| crystal | symmetry | theory | workfunction [eV] |
|---|---|---|---|
| ScRh4Si2(211) slab | Pnma, no. 62 | DFT-r2SCAN | 4.1 |